Calculated properties

Within DFT-HSE06, As on Ge's site in Sr3GeO5 (P4/ncc) is found to have a transition level above valence band (+1/-1) of 3.24 eV and a transition level below conduction band (+1/-1) of 1.38 eV.